DFT (PBEsol) predicts that GaAlBAs2P [P21] (remark: doubtful: it relaxed to a cell whose proportions differ from the given one's by over 8%) has a volume of the conventional unit cell (12 atoms) of 223.7 Å³.

r²SCAN+rVV10 gives LiCdSBr [P3m1] a volume of the conventional unit cell (Z = 1) of 100.2 Å³.

HSE06 hybrid DFT predicts that ZrIn₃ [Fmmm] has a volume of the conventional unit cell (Z = 4) of 357.2 Å³.

SevenNet-l3i5 (machine-learned potential) predicts that wurtzite InSb has a volume of the conventional unit cell (Z = 2) of 146.3 Å³.

r2SCAN meta-GGA predicts that Ga2AlPAs2 [Imm2] has a volume of the conventional unit cell of 263.5 Å³ and a number of formula units Z of 2.

SCAN predicts that Al [Fm-3m] has a volume of the conventional unit cell (4 atoms) of 64.56 Å³.

AM05 gives Tl₂MgGeS₄ [I-42m] a volume of the conventional unit cell (Z = 2) of 385.4 Å³.

rev-vdW-DF2 predicts that ZrI₃ [Pmmn] has a volume of the conventional unit cell (16 atoms) of 595.8 Å³ and a volume per atom of 37.24 Å³.